{"formula": "MnRuO3", "sg": "R-3", "xc": "r2SCAN+U", "unit cell volume (hexagonal axes) [Å³]": 326.4, "number of formula units Z": 6}
{"formula": "PbSn3La4O4", "sg": "I4mm", "xc": "TM", "unit-cell volume (Z = 2) [Å³]": 553.7}
{"formula": "NbTaN", "sg": "Pmn21", "xc": "DFT (PBEsol)", "cell volume (6 atoms) [Å³]": 78.78}
{"formula": "Al8Pd", "sg": "I4/mmm", "xc": "DFT (r2SCAN)", "unit cell volume [Å³]": 279.7, "number of formula units Z": 2}
{"formula": "SnSrRb2Te4", "sg": "I-42m", "xc": "rev-vdW-DF2", "unit cell volume (16 atoms) [Å³]": 619.7}
{"formula": "MgGeO2", "sg": "Cmc21", "xc": "rev-vdW-DF2", "unit-cell volume (Z = 4) [Å³]": 192.7}
{"formula": "FeMnAs", "sg": "P-62m", "xc": "DFT (r2SCAN)", "unit cell volume (Z = 3) [Å³]": 127.4, "volume per atom [Å³]": 14.15}
{"formula": "In2O3", "sg": "P-3m1", "xc": "PET-OMat-S+D3(BJ) (machine-learned potential)", "unit cell volume (5 atoms) [Å³]": 63.19}
{"formula": "HfCs2Cl4Br2", "sg": "I4/mmm", "xc": "r2SCAN+D3(BJ)-ATM", "volume of the conventional unit cell [Å³]": 587.4, "number of atoms in the cell": 18}
{"formula": "MnZn2I6", "sg": "C2/m", "xc": "r2SCAN+U+rVV10", "cell volume (Z = 2) [Å³]": 640.6}
{"formula": "Li2GeS3", "sg": "Cmc21", "xc": "DFT (r2SCAN)", "conventional cell volume (24 atoms) [Å³]": 490.3}
{"formula": "HgCu2GeSe2Te2", "sg": "C2", "xc": "DFT (PBEsol)", "unit cell volume (Z = 4) [Å³]": 812.4}
{"formula": "Al3YN4", "sg": "Pmmm", "xc": "PBE+D2", "cell volume V (Z = 1) [Å³]": 81.49}
{"formula": "Cd3AgPt3Co", "sg": "P4mm", "xc": "DFT (PBE)", "unit-cell volume [Å³]": 137.1, "number of formula units Z": 1, "volume per atom [Å³]": 17.13}
{"formula": "MnK2Si3O8", "sg": "P1", "xc": "r2SCAN+U", "unit-cell volume [Å³]": 207.1, "number of formula units Z": 1}
{"formula": "Nb2Ta5", "sg": "I4/mmm", "xc": "DFT (PBEsol)", "conventional cell volume (14 atoms) [Å³]": 246.6}
{"formula": "AlAs", "xc": "PET-OMat-S (machine-learned potential)", "conventional cell volume (Z = 4) [Å³]": 188.4}
{"formula": "ScAgZnAl", "sg": "F-43m", "xc": "SevenNet-0 (machine-learned potential)", "conventional cell volume (Z = 4) [Å³]": 278.1}
{"formula": "BiTlCs2Cl6", "sg": "R-3", "xc": "r2SCAN+rVV10", "unit-cell volume (hexagonal axes) [Å³]": 1057, "number of formula units Z": 3}
{"formula": "YRbS2", "sg": "P-3m1", "xc": "DFT (r2SCAN)", "conventional cell volume (Z = 1) [Å³]": 110.8}
{"formula": "AlBaGe", "sg": "P213", "xc": "DFT (r2SCAN)", "cell volume V (Z = 4) [Å³]": 345.7, "volume per atom [Å³]": 28.81}
{"formula": "ZnNi3S4", "sg": "C2", "xc": "r2SCAN+rVV10", "cell volume V [Å³]": 272.8, "number of formula units Z": 2}
{"formula": "BaTiO3", "sg": "R3m", "xc": "DFT (r2SCAN)", "volume of the unit cell (hexagonal axes) [Å³]": 403.2, "number of atoms in the cell": 15}
{"formula": "CdMgS2", "sg": "P-4m2", "xc": "PET-OMAD-S (machine-learned potential)", "unit-cell volume [Å³]": 94.36, "number of formula units Z": 1}
{"formula": "NaP3O8", "sg": "C2/m", "xc": "N12", "unit cell volume (24 atoms) [Å³]": 274.0}
{"formula": "α-CdSO4", "xc": "DFT (PBE)", "conventional cell volume [Å³]": 156.7, "number of formula units Z": 2}
{"formula": "SnGeSe2", "sg": "Cm", "xc": "PET-MAD-S 1.6 (machine-learned potential)", "unit cell volume [Å³]": 416.0, "number of atoms in the cell": 16}
{"formula": "BaSr3SnS5", "sg": "Cm", "xc": "DFT (PBEsol)", "volume of the conventional unit cell (20 atoms) [Å³]": 546.4}
{"formula": "Al5Nb", "sg": "R-3c", "xc": "MACE-MPA-0 (machine-learned potential)", "unit-cell volume (hexagonal axes) [Å³]": 570.9, "number of formula units Z": 6}
{"formula": "InGa2AlAs4", "sg": "Pm", "xc": "DFT (LDA)", "unit-cell volume (8 atoms) [Å³]": 188.3, "volume per atom [Å³]": 23.54}
{"formula": "Ir3RhCo2Fe2", "sg": "P4/mmm", "xc": "DFT (r2SCAN)", "unit cell volume [Å³]": 106.8, "number of formula units Z": 1}
{"formula": "InAgGeO4", "sg": "I-4", "xc": "DFT (r2SCAN)", "unit cell volume [Å³]": 229.6, "number of atoms in the cell": 14}